Calculated properties

| Compound | Space group | System | Theory | Charge-state transition level (+/-) referenced to the VBM [eV] | Charge-state transition level (+/-) under the CBM [eV] |
|---|---|---|---|---|---|
| Ge4SeS3 | P-1 | As on Ge's site, site 2i at 0.11 0.25 0.12 | r²SCAN+rVV10 with HSE06 band edges | 0.96 | 0.67 |